r2SCAN run on Ca2SnO4 (space group No. 74) finished: energy spacing of the two uppermost valence bands = 0.34 eV
r2SCAN+rVV10 with HSE06 band edges run on SiSeS (space group No. 65), F_S, optimal growth conditions for forming the defect finished: formation energy ΔEf with the Fermi level at the center of the bandgap = 1.52 eV
MS-PBEl run on Ba2Mo2NO5 (space group No. 123) finished: mean atomic volume = 13.3 Å^3/atom
r2SCAN+D4 run on C14S4F8 (space group No. 14) finished: computed minimum direct band gap = 2.76 eV
r2SCAN run on Ti4PN2S (space group P-6m2) finished: optical reflectivity R at 450 nm = 53 %, optical reflectivity R at 550 nm = 52 %, optical reflectivity R at 633 nm = 57 %, optical reflectivity R at 650 nm = 58 %
r2SCAN+rVV10 run on Ra2NCl (space group R-3m) finished: me* = 0.54 m_0
r2SCAN+rVV10 shifted to the HSE06 gap run on Rb2VTe2S (space group No. 2) finished: computed E_onset − Eg = 0.09 eV, E_onset (direct absorption, α = 10/μm) = 2.48 eV, α_direct at λ = 589 nm = 2.3 per μm, limiting efficiency of a 0.5-micrometre-thick solar cell based on the direct absorption spectrum = 17.3 %
r2SCAN run on RbAg2Sc3Te6 (space group No. 12) finished: enthalpy of formation = -1.13 eV atom⁻¹
r2SCAN run on LiTi2Ir3 (space group No. 123) (remark: the magnetic order is undecided) finished: largest site-resolved magnetic moment = 0.11 μB, magnetization = 0.01 T, magnitude of the spin polarization at the Fermi level = 13 %, magnetic energy difference ΔE = E_other − EFM (lowest-energy other order) = 1 meV per magnetic atom
r2SCAN run on MgCo6As2P2 (space group Amm2) finished: enthalpy of formation = -0.37 eV atom⁻¹
r2SCAN + spin-orbit coupling run on ZnSc2O4 (space group No. 227), n-type carriers finished: max. power factor/τ (Seebeck magnitude ≥ 100 μV/K, T = 900 K) = 14 ×10¹⁰ W/(m K² s)
r2SCAN+U run on Ag2Ni2RhO6 (space group C2/m) finished: average Bader volume of Ag = 21.8 Å³, average Bader volume of Ni = 7.7 Å³, average Bader volume of Rh = 10.9 Å³, average Bader volume of O = 11.5 Å³
r2SCAN+U run on CaSc2VO6 (space group No. 1) finished: max. phonon frequency = 744 cm⁻¹, highest longitudinal-optic mode frequency at the Brillouin zone centre = 744 cm⁻¹, DOS-weighted average phonon frequency ωav = 362 cm⁻¹, equivalent Debye temperature for the first phonon frequency moment = 694 K, E_ZPE = 67.2 meV/atom
r2SCAN run on CaAgMgF6 (space group No. 102) finished: shortest Mg–F bond length = 1.95 angstrom, shortest Ag–F bond length = 2.11 angstrom, shortest Ca–F bond length = 2.18 angstrom
r2SCAN+rVV10 run on Cs2SiSe4 (space group C2/m), at 300 K finished: phonon frequency at which cumulative κ_lat reaches 50% of the total = 22 cm⁻¹, phonon frequency at which cumulative κ_lat reaches 90% of the total = 49 cm⁻¹
r2SCAN run on Ca3ZnAl4O10 (space group Pca21) finished: energy above hull (E_hull) = 9 meV/atom, cohesive energy per atom = 5.93 eV atom⁻¹, ρ = 3.28 g/cc
r2SCAN+rVV10 shifted to the HSE06 gap run on Tl3La2CeSe6 (space group C2/m) finished: computed E_onset − Eg = 1.93 eV, E_onset (direct absorption, α = 10/μm) = 4.55 eV, α_direct at λ = 589 nm = 0.00 per μm, limiting efficiency of a 0.5-micrometre-thick solar cell based on the direct absorption spectrum = 2.8 %
r2SCAN run on Ca3Pd4Ge4 (space group No. 71) finished: vibrational free energy at 50 K = 25 meV/atom, vibrational free energy at 100 K = 21 meV/atom, vibrational free energy at 200 K = -2 meV/atom, vibrational free energy at 298 K = -36 meV/atom, vibrational free energy at 600 K = -183 meV/atom, vibrational free energy at 1000 K = -438 meV/atom
PBEsol run on Lu10CuAu (space group No. 139), ε = +2.4% along [001], all other strain components zero finished: min. optical phonon freq. at Γ (imag. as negative) = 41.56 cm⁻¹
r2SCAN run on LaCoGa (space group No. 14) finished: ωp = 2.05 eV, √⟨v_F²⟩ = 2.29 ×10⁵ m/s, interconnect figure of merit ρλ = 28.8 ×10⁻¹⁶ Ω m², lowest Drude plasma frequency = 1.81 eV, largest principal plasma frequency = 2.40 eV, ρλ product along the best axis = 21.3 ×10⁻¹⁶ Ω m²
r2SCAN+rVV10 run on Rb3Re2OBr10 (space group No. 139) finished: total magnetic moment per atom = 0.00 μ_B/atom
r2SCAN+rVV10 with HSE06 band edges run on Mo3Si(110) on a rhombohedral GeTe(11-20) substrate (remark: this method failed a lab check: a barrier's change between two metals on one substrate) finished: electron barrier height = 0.75 eV
r2SCAN+U run on schafarzikite-type CoAs2O4 finished: incompressibility = 66 GPa
r2SCAN run on Li2TlAlSe2S2 (space group No. 5) finished: reciprocal of the direction-averaged inverse hole effective mass = 1.350 m_0
r2SCAN+U ΔSCF, scaled to measurement run on Rb4SrGd2ThO8 (space group C2/m) finished: predicted lowest Ce³⁺ 4f → 5d excitation energy = 2.37 eV
r2SCAN run on BeAlB3O7 (space group No. 20) finished: energy gain upon hole self-trapping = 0.51 eV, STH level depth = 1.82 eV
r2SCAN+U run on MnScWO6 (space group No. 102) finished: mean combined spin moment of each Mn atom and the polarization it induces = 4 μB
r2SCAN run on ScZr2Ir3 (space group P-3m1) finished: optical absorption per unit volume of a small spherical particle in water between 400 and 700 nm = 17 μm²/μm³, optical absorption per unit volume of a small spherical particle in water between 700 and 1350 nm = 6.9 μm²/μm³
r2SCAN+rVV10 shifted to the HSE06 gap run on Cs3NdDy2Te6 (space group C2/m) finished: RI (λ = 589 nm, ⊥ ab plane) = 2.62, index of refraction along b at a wavelength of 589 nm = 2.85, refractive index for 589 nm light polarised parallel to the a-axis = 2.85
r2SCAN with HSE06 band edges run on HfAl3–GaP(001) interface (remark: this method failed its lab check) finished: electron barrier height = 1.10 eV, hole barrier height = 1.14 eV
r2SCAN+U run on CrAsO4 (space group Pnma) finished: √⟨u_a²⟩ of O at 298 K = 0.081 angstrom, rms vibrational amplitude of O in the b direction at 298 K = 0.073 angstrom, root mean square atomic displacement (O, ∥ c, 298 K) = 0.080 angstrom
r2SCAN run on MgCoZn12 (space group No. 12) finished: incompressibility = 92 GPa